Calculated properties

Crystal & Symmetry & Case & Functional & Remark & Result \\
\hline
SnPS$_{3}$ & R$\bar{3}$ & -3% uniaxial strain along [11-20] & DD-r2SCANH & doubtful: the cells may differ in a second way, such as a distortion that only some of them made, so their differences needn't come from the stated change & theoretical VBM–CBM gap 2.15 eV \\
Ga$_{2}$SiS & I$\bar{4}$2d & Mn on the Ga site ($\mathrm{Mn_{Ga}}$) & HSE06 hybrid DFT & - & acceptor ionization energy (0/-) 1.00 eV; (0/-) acceptor level below the conduction band 1.12 eV \\